Calculations on MnIrO4 (Cmmm) with r²SCAN yield a unit cell volume (12 atoms) of 120.6 Å³.
Calculations on Sr3PbO4 (R3m) with r²SCAN yield a unit cell volume (hexagonal axes) of 419.0 Å³ and a number of atoms in the cell of 24.
Calculations on orthorhombic intermetallic Pt3Ni3Cd2 (Pmmm, No. 47) with r2SCAN+rVV10 yield a unit cell volume of 114.6 Å³ and a number of formula units Z of 1.
With MACE-MPA-0 (machine-learned potential), we obtain for monoclinic BaTeO3 (P21/m, No. 11) a volume of the conventional unit cell (Z = 2) of 196.0 Å³.
Calculations on monoclinic Cr6In6P2N (C2/m, No. 12) with GGA-PBEsol yield a cell volume (Z = 2) of 496.8 Å³ and a volume per atom of 16.56 Å³.
Calculations on rhombohedral intermetallic YScPd4Sn2 (R-3m, No. 166) with r²SCAN yield a volume of the unit cell (hexagonal axes, 24 atoms) of 443.8 Å³ and a volume per atom of 18.49 Å³.
With r²SCAN, we obtain for orthorhombic intermetallic Mg3Ga4 (Immm, No. 71) a volume of the conventional unit cell of 258.0 Å³ and a number of formula units Z of 2.
Calculations on Pt3Ag2Cu2 (I4mm) with optB88-vdW yield a volume of the conventional unit cell (14 atoms) of 212.1 Å³.
With PET-MAD-S 1.6 (machine-learned potential), we obtain for Mg5Zn3 (Cmmm) a cell volume V of 296.0 Å³, a number of formula units Z of 2 and a volume per atom of 18.50 Å³.
With PET-OMat-S (machine-learned potential), we obtain for monoclinic intermetallic SrRh2Bi2 (P21/m, No. 11) a unit cell volume of 247.6 Å³ and a number of formula units Z of 2.
With r²SCAN, we obtain for Cs2HfW(CN)6 (Fm-3m) a unit cell volume (Z = 4) of 1258 Å³ and a volume per atom of 19.66 Å³.
Calculations on rhombohedral SrLaMgOsO6 (R3, No. 146) with r²SCAN yield a cell volume (hexagonal axes, Z = 3) of 369.9 Å³.
Calculations on Ga2GeV12S24 (Imm2) with r²SCAN yield a unit cell volume (78 atoms) of 1382 Å³ and a volume per atom of 17.72 Å³.
Calculations on Hf5Ru3 (P4/mmm) with PET-OMAD-S (machine-learned potential) yield a cell volume V (8 atoms) of 141.4 Å³.
With GGA-PBE, we obtain for zinc telluride (ZnTe) a unit cell volume of 234.8 Å³ and a number of atoms in the cell of 8.
Calculations on trigonal LiCaGeSe3 (P-31m, No. 162) with HSEsol yield a cell volume V (Z = 2) of 279.5 Å³.
Calculations on FeCo2Rh (C2/m) with GGA-PBEsol yield a unit cell volume of 92.95 Å³, a number of formula units Z of 2 and a volume per atom of 11.62 Å³.
With r²SCAN, we obtain for rhombohedral intermetallic WPd4 (R-3m, No. 166) a unit-cell volume (hexagonal axes, Z = 3) of 225.8 Å³ and a volume per atom of 15.05 Å³.
Calculations on zincblende CuI with GGA-PBEsol yield a unit-cell volume (Z = 4) of 209.9 Å³.
Calculations on triclinic lithium nickel manganese oxide (Li3NiMn3O8) (P-1, No. 2) with r2SCAN+U yield a unit-cell volume (15 atoms) of 140.5 Å³.
Calculations on orthorhombic indium gallium phosphide (InGa2P3) (Imm2, No. 44) with PET-OMAD-S (machine-learned potential) yield a volume of the conventional unit cell of 261.1 Å³, a number of formula units Z of 2 and a volume per atom of 21.76 Å³.
With GGA-PBEsol, we obtain for CoPt2Cu (P2/m) a volume of the conventional unit cell (Z = 1) of 53.08 Å³.
With GFN1-xTB (tight binding), we obtain for orthorhombic In2Al2P3As (Pmm2, No. 25) a conventional cell volume of 189.7 Å³ and a number of atoms in the cell of 8.
With MACE-MPA-0 (machine-learned potential), we obtain for hexagonal Hf6MnAsP (P-6, No. 174) a unit cell volume (9 atoms) of 165.8 Å³.
Calculations on trigonal intermetallic NiAgCu2Al6 (P3m1, No. 156) with GGA-PBEsol yield a conventional cell volume (Z = 1) of 149.0 Å³.
With GGA-PBEsol, we obtain for trigonal tungsten aluminum nitride (WAlN2) (P3m1, No. 156) a volume of the unit cell (Z = 1) of 44.04 Å³.
Calculations on orthorhombic intermetallic RbAgAu4 (Cmmm, No. 65) with r²SCAN yield a cell volume (Z = 2) of 265.7 Å³ and a volume per atom of 22.14 Å³.
With PET-OMat-S (machine-learned potential), we obtain for monoclinic intermetallic Mg3ZnAl (C2/m, No. 12) a cell volume (20 atoms) of 406.5 Å³.
With GGA-PBE, we obtain for rhombohedral strontium calcium platinum oxide (SrCaPt3O8) (R3m, No. 160) a volume of the unit cell (hexagonal axes, 39 atoms) of 550.5 Å³.
Calculations on BiVP2Br2 (P-6m2) with DFT-LDA yield a unit cell volume (Z = 1) of 137.1 Å³ and a volume per atom of 22.85 Å³.
Calculations on hexagonal Sr10(O2)(PO4)6 (P-6, No. 174) with r²SCAN yield a cell volume V (Z = 1) of 603.5 Å³.
With PET-MAD-S 1.6 (machine-learned potential), we obtain for InGa3NSb3 (P3m1) a unit cell volume of 206.8 Å³ and a number of atoms in the cell of 8.